According to r²SCAN, InSiP3 in Pnma (for T = 600 K) has a median vg of heat-carrying phonons along the direction of lowest κ of 2.5 km s⁻¹ and a τ_median of heat carriers along the axis of smallest κ of 11 ps. According to r2SCAN+SOC, positive charge carriers (holes) in ordered CdTe0.25S0.75 in R3m (remark: The undoped crystal's own electrons and holes change the coefficient by 10 μV/K or more up to 10¹⁹ per cm³ at 300 K, up to 10¹⁹ at 600 K and up to 10²⁰ at 900 K, and the second set's often at heavier doping and lower temperature too. Those values, of which some even have their sign reversed, hang on the gap, and on giving electrons and holes the same relaxation time. r2SCAN usually makes a gap too narrow. HSE06 gives these bands a gap of 0.37 eV) has a 600 K Seebeck coefficient when doped to 1e+18 carriers per cubic centimeter of -33 uV/K, a 600 K Seebeck coefficient when doped to 1e+19 carriers per cubic centimeter of 57 uV/K and a 600 K Seebeck coefficient when doped to 1e+20 carriers per cubic centimeter of 89 uV/K.